First-principles data

DFT-PBEsol predicts that RbNaCaH4 in I4mm, no. 107 has a unit cell volume of 257.3 Å³, a number of formula units Z of 2 and a volume per atom of 18.38 Å³.

vdW-DF3-opt1 predicts that Ta2WNi in P4/mmm, no. 123 has a unit-cell volume of 61.71 Å³ and a number of formula units Z of 1.

PET-OMat-S (machine-learned potential) gives BaCO3 in Pmmn a volume of the unit cell (Z = 2) of 140.3 Å³ and a volume per atom of 14.03 Å³.

PET-MAD-S 1.6 (machine-learned potential) predicts that Fr2PdF5 in P4/mmm, no. 123 has a unit cell volume (Z = 1) of 175.7 Å³ and a volume per atom of 21.96 Å³.

r2SCAN+rVV10 predicts that InTeSe in C2/m has a unit cell volume (12 atoms) of 393.6 Å³.

SevenNet-0 (machine-learned potential) predicts that In2Pt in I4/mcm, no. 140 has a cell volume (Z = 4) of 257.5 Å³.

r2SCAN+D4 predicts that indium sulfide bromide (InSBr) in Pmn21, no. 31 has a volume of the unit cell of 177.2 Å³ and a number of formula units Z of 2.

r2SCAN+rVV10 gives ordered HgTe0.75Se0.25 in Pmn21, no. 31 a unit cell volume (16 atoms) of 532.2 Å³.

DFT-PBEsol gives Y3AsBi2 in P-3m1 a cell volume V of 167.8 Å³ and a number of atoms in the cell of 6.

DFT-PBEsol predicts that Na2Zn3(SeO3)4 in C2/c, no. 15 has a unit cell volume of 1194 Å³, a number of atoms in the cell of 84 and a volume per atom of 14.21 Å³.

DFT-PBEsol gives Cd2GeSe4 in Fmm2, no. 42 (remark: doubtful: it relaxed to a cell whose proportions differ from the given one's by over 8%) a unit cell volume of 769.9 Å³, a number of formula units Z of 4 and a volume per atom of 27.50 Å³.

r2SCANh gives BaHfN2 in P4/nmm, no. 129 a conventional cell volume (Z = 2) of 142.9 Å³.